First-principles data

tetragonal Sr2Ca2In2N (I41/amd) by r²SCAN => unscreened Drude ħω_p 2.31 eV, lowest of the three principal unscreened plasma energies 1.61 eV, ħω of the lowest plasmon 7.03 eV, total solar absorptance of an opaque surface 55 %, VLT (10 nm film) 31 %, spectral extent of optical hyperbolicity 0.06 eV
monoclinic Ca2ZnAsN (P21/m) by r2SCAN+rVV10 => κL along the highest-κ direction at 300 K (r2SCAN, BTE) 5.71 W/(m K)
orthorhombic Sr2Pd5Sn4 (Fmmm) by r²SCAN => abs. cross section per particle volume (small sphere in water, 400–700 nm) 23 μm²/μm³, abs. cross section per particle volume (small sphere in water, 700–1350 nm) 7.7 μm²/μm³
SrPbSn2O6 (Imm2) by MACE-MPA-0 (machine-learned potential) => lowest zone-center optical phonon frequency (negative if imaginary) 48.11 1/cm
tetragonal SrMo2O4 (I41/amd), double counting: following, bands: r2scan, kelvin: 600 by r2SCAN+DMFT at 600 K => magnetic-ion contribution to the states at the poorer edge of the DMFT gap (0 if there is no gap or a wide band sets it) 82 %
tetragonal La4CuGa3 (P4/mmm) by r²SCAN => modulus of rigidity 26.7 GPa, Young's modulus 68.9 GPa, Poisson's ratio ν 0.29, theoretical density 6.56 g/cm3, bulk modulus of elasticity 55.1 GPa, universal elastic anisotropy index 0.55
monoclinic HfZrS2Se2 (Cm) by rVV10 => avg. NN distance at the Zr site (6 neighbors) 2.656 Å
hexagonal ScMn6Ge6 (P6/mmm), (0001)-oriented surface, terminated by a half layer of Ge, with Ge beneath by r²SCAN => isotropic surface stress f (tensile positive) 1.2 N/m
Y2Sc3S6 (C2/m) by r²SCAN => elastic tensor component C11 150 GPa, elastic tensor component C12 40.7 GPa, elastic tensor component C13 55.4 GPa, elastic tensor component C22 153 GPa, elastic tensor component C23 55.7 GPa, elastic tensor component C33 141 GPa
trigonal BaHf(PO4)2 (P-3), absolute temperature 300 K by r²SCAN => phonon thermal diffusivity Dph 0.69 mm²/s, isochoric heat capacity per unit volume 1.94 MJ/(m³ K)
orthorhombic Sr3In2P4 (Pnnm) by r2SCAN+rVV10 => dω/dP of the highest-frequency phonon 5.8 cm-1/GPa, mode Grüneisen parameter of the highest-frequency phonon 0.82, smallest Gruneisen parameter of phonon modes at 50 cm-1 and above 0.2, bulk modulus B 46 GPa
trigonal HfZr3Sb2As2 (P3m1) by r²SCAN => DOS(EF) (with SOC) 0.26 per eV per atom
rhombohedral Y3TiNi8 (R3m) by r²SCAN => interband imaginary permittivity ε″ at 3 eV 14, interband imaginary permittivity ε″ at 5 eV 7.0
tetragonal ScFeCo4Ga2 (I41/amd) by GGA-PBEsol => average volume per atom 11.9 Å³/atom
trigonal Ta2CTe2 (P-3m1) by r2SCAN+rVV10 => λ at the reflectance dip 560 nm, reflectivity at the bottom of the spectral dip 35 %
orthorhombic YThCrCoSi4 (Pmmn), double counting: fixed, bands: r2scan, kelvin: 600 by r2SCAN+DMFT at 600 K with a fixed double counting, paramagnetic => DMFT spectral gap in the paramagnetic state 0.0 eV, long-time local moment from DMFT 1.95 μ_B, equal-time local moment from DMFT 2.71 μ_B